{"compound": "Ba3Gd4O9", "space_group": "R32", "method": "r²SCAN", "effective hole mass parallel to the ab plane [m_e]": 8.0, "hole eff. mass (c direction) [m_e]": 3.9}
{"compound": "Ca3Ir2Zn9", "space_group": "Immm", "method": "r²SCAN", "Ca 3d partial density of states at the Fermi level per eV per Ca atom": 0.48, "Ir 5d partial density of states at the Fermi level per eV per Ir atom": 0.57, "Zn 3d partial density of states at the Fermi level per eV per Zn atom": 0.009}
{"compound": "CuTiO2", "space_group": "Cmcm", "method": "r2SCAN+U", "density ρ [g cm⁻³]": 5.04, "signed distance to the hull of all other phases (positive above) [meV atom⁻¹]": 138, "density of states at the Fermi level [per eV per atom]": 0.13}
{"compound": "AgAuCF6", "space_group": "P63mc", "method": "r2SCAN+rVV10", "magnetization M [μ_B/atom]": 0.00}
{"compound": "Hf2Fe2CoIrAl2", "space_group": "P-4m2", "method": "r²SCAN", "calculated band gap [eV]": 0.23}
{"compound": "TiWN2", "space_group": "Imm2", "method": "r²SCAN", "density of states at the Fermi level [per eV per atom]": 0.04}
{"compound": "Fe2TaGa", "space_group": "Fm-3m", "system": "(210) surface", "method": "r²SCAN", "surface energy [J/m^2]": 2.43}
{"compound": "KY3F10", "space_group": "Fm-3m", "system": "interstitial K, in the growth that favours it most", "method": "r2SCAN with HSE06 band edges", "defect formation energy at the valence band maximum (q = +1) [eV]": -5.34}